1. FrRb₃Au₄ in R3̄m: r2SCAN with spin–orbit coupling spin splitting ΔEVB 0.00 meV, linear spin-splitting coefficient for holes 0.00 eV Å, spin-orbit-induced spin splitting in the conduction band 0.00 meV, spin-splitting coefficient αCB 0.00 eV Å
2. SrAl₂As₂ in P2/m: r2SCAN with spin–orbit coupling spin splitting ΔEVB 0.00 meV, linear spin-splitting coefficient for holes 0.00 eV Å, spin-orbit-induced spin splitting in the conduction band 0.00 meV, spin-splitting coefficient αCB 0.00 eV Å